r2SCAN meta-GGA gives amorphous Si0.8Hf0.2O2 on monolayer MoS2 (remark: a learned potential made the glass; this method failed its lab check) an insulator density of 3.265 g cm⁻³ and a gate dielectric optical permittivity ε_opt of 2.344.